Computed values

rhombohedral NaAl(CO3)2 in R-3 by r2SCAN -> D_calc 2.91 g/cc, E_compound − E_competing phases -83 meV per atom, cohesive energy E_c 5.78 eV atom⁻¹
NbXeIBr4 in P-1, no spin by r²SCAN+rVV10 -> heat of formation -0.79 eV atom⁻¹
rhombohedral RaZr4S8 in R3m by r2SCAN -> spin polarization of the current (negative for minority spin) 0.0 %, smallest principal plasma frequency 0.28 eV, plasma frequency maximized over polarization directions 3.24 eV, resistivity scaling figure of merit ρ_0 × λ 31.5 10⁻¹⁶ Ω m², ρλ figure of merit along the optimum axis 21.1 10⁻¹⁶ Ω m², root mean square Fermi velocity 4.33 10⁵ m/s
Ni3Y2S2 in R-3m, on the lattice of Ni3In2S2 by PBE -> theoretical VBM–CBM gap 0.00 eV
trigonal Na2Ga4O7 in P-3 by r2SCAN -> net magnetization 0.00 μB/atom
trigonal Li2ZnW2N4 in P3m1 by r2SCAN -> net magnetization 0.00 μB/atom
tetragonal Li2O in P4/nmm by r2SCAN -> net magnetization 0.00 μB/atom
KGdSiS4 in P21 by r2SCAN -> heat of formation -1.64 eV atom⁻¹
hexagonal LuAuIn in P-6m2 by r2SCAN -> average volume per atom 22.2 Å3/atom
orthorhombic Pt4Se3Cl2 in Pmmm by HSE06 -> theoretical VBM–CBM gap 1.18 eV
cubic RhCuAl in F-43m by r2SCAN -> electron-phonon resistivity at 300 K 22.7 uOhm cm
TaMo in Pm-3m by PET-OMAD-S (machine-learned potential) -> average volume per atom 16.3 Å3/atom